Calculated properties

Crystal  Symmetry  Functional  Result
orthorhombic MoAsP  #31  DFT (r2SCAN)  cell volume V 106.0 Å³; number of formula units Z 2
TiFe  Pm-3m  DFT (r2SCAN)  unit-cell volume (2 atoms) 25.34 Å³